compound & space group & method & C44 [GPa] & C55 [GPa] & C66 [GPa] & C15 [GPa] & C25 [GPa] & C35 [GPa] \\
\hline
CaGeTe2 & Pm, No. 6 & r²SCAN+rVV10 and r²SCAN & 10.7 & 10.3 & 35.2 & 1.2 & 1.0 & -0.6 \\